Computed values

Ca7In3O2 [Cmmm] by r2SCAN → cell volume V (24 atoms) 565.9 Å³, volume per atom 23.58 Å³
YRuPdSi2 (yttrium ruthenium palladium silicide) [I-4m2] by r²SCAN+SOC → cell volume V 165.3 Å³, number of formula units Z 2, volume per atom 16.53 Å³
intermetallic V5MnRu4 [P4/mmm] by SevenNet-0 (machine-learned potential) → cell volume V (10 atoms) 132.6 Å³
LaLu5IrTe2 (lanthanum lutetium iridium telluride) [Amm2] by PET-MAD-S 1.6 (machine-learned potential) → cell volume V 470.9 Å³, number of formula units Z 2
intermetallic WMo2Fe [Cmm2] by r2SCAN → cell volume V 118.6 Å³, number of atoms in the cell 8
intermetallic MnPd2Pt9 [P4/mmm] by r2SCAN → cell volume V 181.1 Å³, number of atoms in the cell 12
CsGaPH [P3m1] by MS2 → cell volume V 93.37 Å³, number of atoms in the cell 4
Zr5CN4 [C2/m] by LAK → cell volume V 251.9 Å³, number of formula units Z 2